At the LDA level, Ca4Fe (space group Pm-3m) (remark: doubtful: it includes the strain energy of another functional's geometry) shows a formation energy of 0.37 eV per atom. According to r²SCAN, KCuZrSe3 (space group #63) has a formation energy of -1.33 eV per atom. According to r²SCAN, Mg5FeRh6 (space group #71) has a formation energy of -0.44 eV per atom. According to r²SCAN, Rh4IrPd (space group #123) has a formation energy of 0.03 eV per atom. At the BEEF-vdW level, HfZr2Ru4Ge4 (space group #71) (remark: doubtful: it includes the strain energy of another functional's geometry) shows a formation energy of -0.53 eV per atom. At the PET-OMat-S (machine-learned potential) level, Cr3NiP4 (space group #2) (remark: not the ground state) shows a formation energy of -0.51 eV per atom. According to HSE, AgAuCuNbTe4 (space group #16) has a formation energy of -0.38 eV per atom. According to r²SCAN+rVV10, Sb4(P2Se6)3 (space group #14) has a formation energy of -0.18 eV per atom. According to r²SCAN, Rb2HgSnTe4 (space group #121) has a formation energy of -0.71 eV per atom. At the r²SCAN+rVV10 level, CaY3Ag4 (space group #123) shows a formation energy of -0.30 eV per atom. At the r²SCAN+rVV10 level, Ag3TeSe2 (space group #12) shows a formation energy of 0.00 eV per atom. According to r²SCAN+rVV10, NpBrCl4 (space group #2) has a formation energy of -1.72 eV per atom. At the PET-OMat-S (machine-learned potential) level, Zr3Pt2NiSi3 (space group #44) shows a formation energy of -0.95 eV per atom. According to GGA-PBEsol, BaSrLaTaO6 (space group #8) has a formation energy of -3.20 eV per atom. At the r²SCAN level, InGa2AlSb4 (space group I-42m) shows a formation energy of -0.24 eV per atom. According to optB86b-vdW, Li2MgHgF6 (space group #146) (remark: doubtful: it includes the strain energy of another functional's geometry) has a formation energy of -2.77 eV per atom.